At the r²SCAN level, Ca1 Li1 Si1 (Immm, orthorhombic) shows a calculated band gap of 0.00 eV. According to r²SCAN, Cd1 Ga1 In1 Se4 (I-4, tetragonal) has a calculated band gap of 1.34 eV. According to HSE, Cr1 Cs1 F6 (R-3, rhombohedral) has a calculated band gap of 2.79 eV. According to HSE, Al1 Ga1 O4 Si1 (P6<sub>3</sub>, hexagonal) has a calculated band gap of 4.92 eV.